Simulation summary

AlB₃N₄ [P-6m2]
functional: PBE+D3
volume of the conventional unit cell: 88.74 Å³
number of formula units Z: 1
volume per atom: 11.09 Å³

In₂SrO₄ [Ama2]
functional: DFT (r2SCAN)
cell volume V (28 atoms): 493.1 Å³